{"formula": "BaSrMgAs2", "sg": "Cmc21", "xc": "GW (G0W0@r2SCAN)", "computed band gap [eV]": 1.68}
{"formula": "Sc3Se2S2", "sg": "C2/m", "xc": "r2SCAN+rVV10", "computed band gap [eV]": 0.00}